DFT (r2SCAN) gives hexagonal ScTa<sub>2</sub>B<sub>6</sub> (space group P6/mmm, hexagonal) a G of 243 GPa, a tensile modulus of 565 GPa, a Poisson's ratio of 0.16, a mass density of 9.41 g/cm³, a bulk modulus of elasticity of 277 GPa and a universal anisotropy index A^U of 0.18. DFT (r2SCAN) predicts that monoclinic Bi<sub>2</sub>(SO<sub>4</sub>)<sub>3</sub> (space group C2/c, monoclinic) has a G of 28.4 GPa, a tensile modulus of 69.0 GPa, a Poisson's ratio of 0.21, a mass density of 4.83 g/cm³, a bulk modulus of elasticity of 37.6 GPa and a universal anisotropy index A^U of 0.80. Experimentally, Bi2(SO4)3 (phase not stated) has a density of 5.08 g/cm³.